Computed values

crystal; symmetry; method; result
La2Pd2In; Cmmm; r²SCAN; "absorptive part of the interband relative permittivity at 0.5 eV 54; absorptive part of the interband relative permittivity at 0.75 eV 36; absorptive part of the interband relative permittivity at 1 eV 23; absorptive part of the interband relative permittivity at 1.25 eV 22; absorptive part of the interband relative permittivity at 1.5 eV 22; absorptive part of the interband relative permittivity at 2 eV 14"
Ca3AgSn3Bi2; P-62m; r²SCAN+rVV10; "absorptive part of the interband relative permittivity at 0.5 eV 45; absorptive part of the interband relative permittivity at 0.75 eV 28; absorptive part of the interband relative permittivity at 1 eV 27; absorptive part of the interband relative permittivity at 1.25 eV 22; absorptive part of the interband relative permittivity at 1.5 eV 16; absorptive part of the interband relative permittivity at 2 eV 14"
YbNiIn2; Cmcm; r²SCAN; "absorptive part of the interband relative permittivity at 0.5 eV 97; absorptive part of the interband relative permittivity at 0.75 eV 37; absorptive part of the interband relative permittivity at 1 eV 27; absorptive part of the interband relative permittivity at 1.25 eV 26; absorptive part of the interband relative permittivity at 1.5 eV 19; absorptive part of the interband relative permittivity at 2 eV 18"
ZrIr2Zn; P4/mmm; r²SCAN; "absorptive part of the interband relative permittivity at 3 eV 17; absorptive part of the interband relative permittivity at 5 eV 15"